Simulation summary

r²SCAN+rVV10 predicts that CeRb$_{2}$Cl$_{6}$ (#164) has a shortest Ce–Cl distance of 2.62 Å and a shortest Rb–Cl distance of 3.51 Å.